Calculated properties

SevenNet-l3i5 (machine-learned potential) gives PbSn2Ge3Te6 (No. 1) a bulk modulus B of 31 GPa.